r2SCAN gives LaY2Sn in Cmcm a DOS at the Fermi level (SOC included) of 0.80 per eV per atom.
r2SCAN predicts that tetragonal Mn₃Pd₁₂Te in P4/mmm has a DOS at the Fermi level (SOC included) of 0.68 per eV per atom.
r2SCAN gives tetragonal CaZnSn₂ in P4/mmm a DOS at the Fermi level (SOC included) of 0.39 per eV per atom.
r2SCAN predicts that HfNbRh6 in P4/mmm has a DOS at the Fermi level (SOC included) of 0.56 per eV per atom and a cohesive energy including spin-orbit coupling of 6.18 eV/atom.